BaRhBi in C2/m / r2SCAN+rVV10 / absorption cross section per unit volume of a small sphere in water from 400 to 700 nm 20 μm²/μm³ / absorption cross section per unit volume of a small sphere in water from 700 to 1350 nm 5.3 μm²/μm³